r2SCAN+rVV10 predicts that I4mm Pb2ZrTiO6(100) [perovskite (110)] on P31c Ge3N4(10-10) has a shortest distance across the interface of 1.79 angstrom.
r2SCAN+rVV10 gives Im-3m Cr(111) on P-3m1 HfS2(0001) a shortest distance across the interface of 2.18 angstrom and an interfacial dipole of -1.43 eV.
r2SCAN+rVV10 predicts that AlN (10-10) with a Sn (100) overlayer has a shortest distance across the interface of 2.25 angstrom and an interfacial dipole of 0.29 eV.
r2SCAN+rVV10 gives monoclinic HfZrO$_{4}$ (001) [ferroelectric hafnia (100)] with a Sc$_{4}$C$_{3}$ (100) overlayer a shortest distance across the interface of 2.02 angstrom.
r2SCAN+rVV10 predicts that Si$_{2}$CN$_{4}$ (100) with a MgPd (100) overlayer has a shortest distance across the interface of 2.12 angstrom and an interfacial dipole of -0.74 eV.
r2SCAN+rVV10 predicts that hexagonal GaN (10-10) with a trigonal SiO$_{2}$ (10-10) overlayer has a shortest distance across the interface of 1.78 angstrom.
r2SCAN+rVV10 gives hexagonal MoS$_{2}$ (0001) with a SiC$_{2}$N$_{4}$ (111) overlayer a shortest distance across the interface of 2.33 angstrom.
r2SCAN+rVV10 predicts that SiGe (110) with a RuO$_{2}$ (100) overlayer has a shortest distance across the interface of 1.66 angstrom and an interfacial dipole of 0.72 eV.
r2SCAN+rVV10 predicts that Si (111) with an AlPO$_{4}$ (0001) overlayer has a shortest distance across the interface of 1.75 angstrom.
r2SCAN+rVV10 predicts that LaInO$_{3}$ (100) with a Nb$_{2}$Se (100) overlayer has a shortest distance across the interface of 1.98 angstrom and an interfacial dipole of 0.391 eV.
r2SCAN+rVV10 gives La$_{2}$SiO$_{5}$ (010) with a CoPt (101) overlayer a shortest distance across the interface of 1.95 angstrom and an interfacial dipole of 1.46 eV.
r2SCAN+rVV10 gives Fddd TiSi2(111) on P-3m1 MgBe2N2(10-11) a shortest distance across the interface of 1.91 angstrom and an interfacial dipole of 1.64 eV.